Simulation summary

r2SCAN with HSE06's shift run on amorphous Te80As13Si7 (remark: a learned potential made the glass) finished: refractive index at 1550 nm = 4.404
r2SCAN with HSE06's shift run on amorphous Se51Te20As15Ge14 (remark: a learned potential made the glass) finished: refractive index at 1550 nm = 2.926
r2SCAN with HSE06's shift run on amorphous Se67Si20As13 (remark: a learned potential made the glass) finished: refractive index at 1550 nm = 2.309
r2SCAN with HSE06's shift run on amorphous Ge33Te67 (remark: a learned potential made the glass) finished: refractive index at 1550 nm = 4.642